DFT results

According to HSE06, AgSe2Yb (P2_12_12_1, #19) has a calculated smallest valence-to-conduction band separation at the same k-point of 0.74 eV.
At the r²SCAN+U level, Mo2O8S (P2_1, #4) shows a volume of 14.2 Å³ per atom.